Simulation summary

formula; symmetry; method; remark; energy of mixing from TiMoN and TiNbN in the P4/nmm structure [meV/atom]
Ti2NbMoN2; P4mm; BEEF-vdW; doubtful: the cells may differ in a second way, such as a distortion that only some of them made, so their differences needn't come from the stated change; 34.35